## V3MoMn2 in P4/mmm
r2SCAN results
volume-specific absorption cross-section σ_abs/V of a small sphere in H₂O (400–700 nm): 10 μm²/μm³
volume-specific absorption cross-section σ_abs/V of a small sphere in H₂O (700–1350 nm): 3.5 μm²/μm³

## ThSnI₆ in No. 163, Y(Th) center, 1 out of 4
r2SCAN results
cell parameter a: 7.619 Å
lattice constant c: 14.06 Å
doped-site bond distance d_avg, averaged over the 6 nearest neighbours: 3.040 Å
lattice volume change on a per-atom basis: -2.464 %

## bromellite (beryllium oxide)
r2SCAN results
bandgap temperature coefficient dE_g/dT at room temperature: -0.58 meV/K
zero-point motion correction to the bandgap: -934 meV
band gap renormalization at room temperature: -1001 meV
band gap shift ΔE_g at room temperature relative to 0 K: -67 meV
average electronic dielectric constant: 2.90
experimental value: electronic permittivity = 3 (wurtzite)

## AlZr₆N₄ in No. 63
r2SCAN results
calculated bandgap: 0.00 eV

## Sr₂ZnMnO₂S₂ in No. 156
HSE06 results
calculated bandgap: 3.26 eV

## YAg₂IO₆ in No. 148
r2SCAN results
E above hull: 8 meV atom⁻¹
cohesive energy E_c: 4.03 eV/atom
crystallographic density D_x: 6.74 g/cm^3
formation energy with SOC: -1.202 eV/atom

## AgRhF₆ in No. 14
PBEsol+U results
frequency of the highest polar LO mode: 659 cm-1

## KTlRuCl₆ in No. 5
r2SCAN+rVV10 results
average partial charge on potassium by Bader partitioning: 0.88 e
average partial charge on thallium by Bader partitioning: 0.78 e
average partial charge on ruthenium by Bader partitioning: 1.42 e
average partial charge on chlorine by Bader partitioning: -0.51 e

## ScHf₂Ni₄Si₄ in No. 71
r2SCAN results
remark: metallic, and in good metals electrons carry most of the heat
B/G: 1.53
speed of sound (longitudinal): 6.34 km/s
sound velocity v_T (shear mode): 3.74 km/s
Debye sound velocity v_D: 4.15 km/s
Θ_D: 512 K
κ_ph,min: 1.3 W m⁻¹ K⁻¹

## ordered Hf₀.₅Zr₀.₅O₂ in No. 7, Hᵢ–Sr(Hf) center, ordered mixed crystal
PBE0 results
remark: the host may rearrange around Sr_Hf–H_i(+2); the host may rearrange around Sr_Hf–H_i(+1)
(2+/+) level relative to the valence band maximum: 0.99 eV

## MgMnIn₄Se₈ in No. 160, calculated at 300 K
r2SCAN+rVV10 results
frequency ω at which the normalized cumulative κ_L of 100 nm grains reaches 50%: 35 cm-1
frequency ω at which the normalized cumulative κ_L of 100 nm grains reaches 90%: 95 cm-1

## K₂MgSiS₄ in No. 121
HSE06+BSE results
binding energy E_b of the lowest-energy direct exciton: 0.570 eV
refractive index at 589 nm including excitonic effects: 2.224

## LiPdRhF₆ in No. 163
r2SCAN results
CBM effective mass: 17.00 m_0

## titanium phosphide in No. 225
r2SCAN results
cell volume per atom: 15.5 A^3/atom

## Ca3WO6 in R-3, W vacancy, site 3a at 0 0 0
r2SCAN with HSE06 band edges results
remark: further charges may be stable
(3+/2+) level relative to the valence band maximum: 0.79 eV
(3+/2+) level's depth below the conduction band minimum: 4.08 eV
(2+/+) level relative to the valence band maximum: 1.64 eV
(2+/+) level's depth below the conduction band minimum: 3.23 eV
(+/0) level relative to the valence band maximum: 1.85 eV
(+/0) level's depth below the conduction band minimum: 3.02 eV

## Mg₂InSbO₆ in No. 146
r2SCAN results
net magnetization: 0.00 μB per atom

## C₄H₄N₆O₇ in No. 2
HSE06 results
calculated bandgap: 4.02 eV

## C₁₅H₁₅N₃OS in No. 2
r2SCAN with spin–orbit coupling results
valence-band spin splitting: 0.00 meV
VB spin-splitting coefficient α: 0.00 eV Å
conduction-band spin splitting: 0.00 meV
CB spin-splitting coefficient α: 0.00 eV Å

## Pd/GaSb(001) metal-semiconductor junction
r2SCAN results
interfacial energy: -1.85 J/m2

## Mn₂Rh in No. 63
r2SCAN results
elastic modulus c11: 201 GPa
elastic modulus c12: 114 GPa
elastic modulus c13: 106 GPa
elastic modulus c22: 216 GPa
elastic modulus c23: 88.2 GPa
elastic modulus c33: 182 GPa

## h-boron nitride, S(N) center, at the defect's most favorable μ limit
r2SCAN+rVV10 with HSE06 band edges results
formation energy in the +1 charge state with the Fermi level at the valence band maximum: 0.23 eV
formation energy in the 0 charge state with the Fermi level at the valence band maximum: 4.11 eV
formation energy in the -1 charge state with the Fermi level at the valence band maximum: 8.51 eV

## Zn13Sb2O16F4 in I-4
HSE06 results
formation energy: -1.65 eV/atom

## C4H10N2O10Zn in C2/c
r2SCAN+rVV10 shifted to the HSE06 gap results
long-wavelength limit of the optical refractive index n_∞: 1.61
high-frequency dielectric constant ε_∞: 2.58
optical constant n at 589 nm: 1.62
birefringence in the long-wavelength limit: 0.108
birefringence Δn at 589 nm: 0.114
reciprocal dispersive power: 54

## Fr₂RbLuF₆ in No. 225, (110) slab, 13.6 Å thin film
HSE06 results
average nearest-neighbor distance: 2.387 Å
vertical distance between the film's topmost and bottommost nuclei: 12.57 Å
shortest interatomic distance d_min: 2.096 Å

## cadmium telluride
revTPSS results
formation energy: -0.36 eV/atom
experimental value: formation enthalpy = -92.5 kJ/mol (single crystal, 298 K)

## Li₂AuIn in No. 216, holes
r2SCAN with spin–orbit coupling results
remark: The undoped crystal's own electrons and holes change the coefficient by 10 μV/K or more up to 10²⁰ per cm³ at 300 K, up to 10²¹ at 600 K and up to 10²¹ at 900 K, and the second set's often at heavier doping and lower temperature too. Those values, of which some even have their sign reversed, hang on the overlap, and on giving electrons and holes the same relaxation time. r2SCAN can close a real gap. HSE06 gives these bands no gap
thermoelectric power at room temperature and a carrier density of 1e+18 cm⁻³: 0 μV/K
thermoelectric power at room temperature and a carrier density of 1e+19 cm⁻³: 0 μV/K
thermoelectric power at room temperature and a carrier density of 1e+20 cm⁻³: 0 μV/K
thermoelectric power at room temperature and a carrier density of 1e+21 cm⁻³: 0 μV/K

## TlAgMn2Br8 in P-3
HSE06 results
magnitude of the largest Mn magnetic moment within atomic spheres: 4.29 μ_B
magnitude of the largest Ag magnetic moment within atomic spheres: 0.38 μ_B
magnitude of the largest Br magnetic moment within atomic spheres: 0.13 μ_B

## half-Heusler ZrPtSn
r2SCAN results
B_0: 146 GPa

## C₁₁H₁₄N₂O₄ in No. 4
r2SCAN+rVV10 results
E above hull: 181 meV atom⁻¹
cohesive energy E_c: 4.80 eV/atom
crystallographic density D_x: 1.50 g/cm^3

## tetragonal YSi₂(001) deposited on MoSe₂(0001)
r2SCAN+rVV10 with HSE06 band edges results
remark: this method failed a lab check: a barrier's change between two metals on one substrate
E_c − E_F at the interface: 0.49 eV
E_F − E_v at the interface: 0.91 eV

## Sr₂AgGe in No. 225
r2SCAN results
average partial charge on strontium by Bader partitioning: 1.32 e
average partial charge on silver by Bader partitioning: -0.92 e
average partial charge on germanium by Bader partitioning: -1.73 e

## TiVAl₆ in No. 123
r2SCAN results
Ti-site V_zz: -0.15 ×10²¹ V/m²
quadrupole asymmetry parameter for titanium: 0.00
absolute value of the nuclear quadrupole coupling constant of titanium: 0.899 MHz
position of the highest-frequency peak in the titanium NQR spectrum: 0.193 MHz
V-site V_zz: 2.47 ×10²¹ V/m²
quadrupole asymmetry parameter for vanadium: 0.00